Computed values

According to HSE06, on the structure from r2SCAN+U, of the electrons alone, at long wavelengths, LiMnPO4 in Pnma, orthorhombic has an optical birefringence of 0.014 and a refractive index n of 1.671. As measured, it has a size of the birefringence of 0.01 (lithiophilite, single crystal, at 589 nm) and a refractive index of 1.673 (lithiophilite, olivine type, at 589 nm, middle principal value, natural mineral).

According to r2SCANh, of the electrons alone, at long wavelengths, Ta3O7F in Cmmm, orthorhombic has an optical birefringence of 0.374 and a refractive index n of 2.190.

At the r2SCAN, of the electrons alone, at long wavelengths level, Cs3ScSi2O6F2 in P-3m1, trigonal shows an optical birefringence of 0.080 and a refractive index n of 1.693.

At the r2SCAN, of the electrons alone, at long wavelengths level, Mg4Te3Se in P-4m2 shows an optical birefringence of 0.007 and a refractive index n of 2.198.

According to r2SCAN, of the electrons alone, at long wavelengths, Ba3Lu2O5Te in P4/mmm has an optical birefringence of 0.021 and a refractive index n of 2.162.

At the r2SCANh, of the electrons alone, at long wavelengths level, PbTiO3 in P63mc, hexagonal shows an optical birefringence of 0.110 and a refractive index n of 2.454. In the lab, PbTiO3 (tetragonal, P4mm) shows a refractive index of 2.75 (at 589 nm).

At the r2SCANh, of the electrons alone, at long wavelengths level, TiTeO4 in Pna21, orthorhombic shows an optical birefringence of 0.106 and a refractive index n of 2.405.

At the r2SCANh, of the electrons alone, at long wavelengths level, AgMg2GaS4 in I-42m, tetragonal shows an optical birefringence of 0.054 and a refractive index n of 2.139.